DFT results

Formula; Symmetry; System; Theory; Remark; Result
CsCN7; P212121; -; r²SCAN; -; "electron occupation of the 5p subshell per cesium atom 6.0; DOS-weighted average of E − E_VBM over occupied Cs 5p states -6.48 eV; electron occupation of the 2p subshell per carbon atom 2.0; DOS-weighted average of E − E_VBM over occupied C 2p states -5.66 eV; electron occupation of the 2p subshell per nitrogen atom 3.1; DOS-weighted average of E − E_VBM over occupied N 2p states -4.02 eV"
a-Ta0.54Si0.24Zr0.12Hf0.1O2.27; -; -; r²SCAN with HSE06's shift; a learned potential made the glass; "computed band gap energy by the Tauc method 4.93 eV; RI at 633 nm 1.947"
Ga4AgPd3Y2; P-4m2, no. 115; -; r²SCAN; -; formation enthalpy -0.72 eV atom⁻¹
TaAcCeN4; Cmcm, no. 63; -; HSE06; -; computed bandgap 1.28 eV
CrMnMg30O32; P4/mmm, no. 123; -; r²SCAN+U; -; net magnetization 0.14 μ_B/atom
GaOs4Hf3; Im-3m, no. 229; -; r²SCAN; -; net magnetization 0.00 μ_B/atom
Gd4NCl5; C2/m, no. 12; -; r²SCAN; -; net magnetization 0.00 μ_B/atom
Bi2TeO6; Cmce, no. 64; Te 3d5/2 XPS peak; HSE06; -; E_B referred to the valence-band maximum (VBM) 571.34 eV
NpSrK2F8; Pmmm, no. 47; -; r²SCAN; -; formation enthalpy -3.77 eV atom⁻¹
PtCo3; Imm2, no. 44; -; r²SCAN; -; "C11 357 GPa; C12 146 GPa; C13 194 GPa; C22 416 GPa; C23 123 GPa; C33 368 GPa"
SrZn2O3; Immm; -; HSE06; -; "computed minimum direct band gap 3.63 eV; computed band gap in the presence of spin-orbit coupling 2.97 eV"
Sn2HgMgP4; I-4, no. 82; -; AMSET without the carriers' screening of phonons (r²SCAN's bands fitted to HSE06's, with spin-orbit coupling); -; "p-type carrier mobility at 600 K computed with AMSET 36 cm²/(V s); p-type PF_max (AMSET, 600 K) 35.3 μW/(cm K²); Seebeck coefficient calculated with AMSET at 600 K and a hole concentration of 10¹⁹ cm⁻³ 440 μV/K; peak p-type ZT at 600 K with an assumed lattice thermal conductivity 1.02; AMSET hole mobility along the second-best axis at 600 K 35 cm²/(V s); intrinsic hole–polar-phonon scattering rate at 600 K 72.1 per ps"
P6/mmm TaB2(10-12) on Fm-3m PbSe(100); -; -; r²SCAN+rVV10; -; minimum interfacial distance 2.63 Å
Au2AgRbSe2; C2/m, no. 12; on the lattice of CsAgAu2Se2; PBEsol; without LO-TO splitting; highest-frequency Γ mode without LO–TO splitting 250 cm⁻¹
CuZrSi2; P4/nmm, no. 129; neutral vacant Si site, site 2c at 0.25 0.25 0.83, Si-rich; r²SCAN; -; "unrelaxed E_form 2.22 eV; total moment difference (final − initial) 0.0 μ_B"
AlPd6Sr2Si; C2/m, no. 12; -; r²SCAN; -; "CIELAB lightness L* 76; a* (CIELAB colour) 1; b* value -4; C*_ab 4"
InAu2Sc3; P4/mmm, no. 123; -; r²SCAN; -; "electric field gradient V_zz at In -4.37 ×10²¹ V/m²; asymmetry parameter of the electric field gradient at In 0.00; absolute value of the nuclear quadrupole coupling constant of indium 81.6 MHz; highest nuclear quadrupole resonance frequency of indium 13.6 MHz"
BeCsP; P4/nmm, no. 129; -; r²SCAN+rVV10; -; 3p-projected local density of states at the Fermi level per eV per phosphorus atom 0.53
V4Ti2O9; P-3c1, no. 165; at 300 K; r²SCAN+U; -; "3rd-order/2nd-order force ratio in percent for thermal displacements with classical statistics 16; percentage contribution of four-phonon processes to the scattering of heat-carrying phonons 3; wave-like tunneling share of κ_L in percent 4"
PtPd8Mn2; C2/m, no. 12; -; r²SCAN; -; "NN Mn–Pd separation 2.70 Å; NN Pd–Pt separation 2.73 Å"
In4NP2As; Cm, no. 8; -; r²SCAN; -; formation enthalpy -0.20 eV atom⁻¹
zirconia (ZrO2); -; B interstitial migration, tetragonal, charge state +3; RPA+ on HSE06's orbitals; "With this defect the whole of the smaller supercell can distort from the tetragonal structure, and fall in r2SCAN by 0.2 eV; In earlier runs, with structures that HSE06 relaxed itself, its barrier was 1.13 eV, so r2SCAN's may not suit this or the later methods; this method missed its lab check"; diffusion barrier in the (0 0 1) plane 1.24 eV
AuY; Cmcm, no. 63; -; PBEsol + spin-orbit coupling; -; "a-axis plasma energy 3.9 eV; ω_p (E ∥ b) 3.2 eV; plasma frequency ω_p along c 3.4 eV"
Ir2CrTiB2; P-62m, no. 189; -; r²SCAN; -; "C11 518 GPa; C12 140 GPa; C13 186 GPa; C33 366 GPa; C44 160 GPa"
KCdCl2Br; P4/mmm; -; LDA; -; "Voigt–Reuss–Hill shear modulus 14.43 GPa; isotropic Young's modulus in the Voigt–Reuss–Hill (VRH) scheme 38.31 GPa; C11 74.05 GPa; C12 20.75 GPa; C13 18.86 GPa"
CrZn3N4; Pmn2_1, no. 31; -; r²SCAN; -; "vibrational free energy at 50 K 72 meV/atom; vibrational free energy at 100 K 70 meV/atom; vibrational free energy at 200 K 61 meV/atom; vibrational free energy at 298 K 45 meV/atom; vibrational free energy at 600 K -38 meV/atom; vibrational free energy at 1000 K -204 meV/atom"
half-Heusler PtTbSb; -; substitutional Se impurity at the Sb site, in the growth that favours it most; r²SCAN with HSE06 band edges; further charges may be stable; defect formation energy at mid-gap 1.59 eV
Co6YP4; P-6m2, no. 187; -; r²SCAN; -; "electron occupation of the 4d subshell per yttrium atom 2.5; occupied Y 4d band center relative to the Fermi level -4.04 eV; electron occupation of the 3d subshell per cobalt atom 7.9; occupied Co 3d band center relative to the Fermi level -2.32 eV; electron occupation of the 3p subshell per phosphorus atom 3.7; occupied P 3p band center relative to the Fermi level -5.44 eV"
dititanium carbide (Ti2C); I4_1/amd, no. 141; substitutional Li impurity at the Ti site, 1 in 16; PBEsol; -; electronic DOS in a window of about ±0.4 eV centered on the Fermi energy 0.632 states/eV per atom
Mn3BaS4; Pnma, no. 62; -; r²SCAN; -; volume per atom 23.7 Å^3/atom
CaYPd2; P4/mmm; -; r²SCAN; -; "NN Ca–Pd separation 3.02 Å; NN Y–Pd separation 3.02 Å"
diamond-cubic germanium; -; F interstitial defect adjacent to substitutional Al; HSE06; -; "μ_spin(q = 0) 0 μ_B; μ_spin(q = -2) 0 μ_B"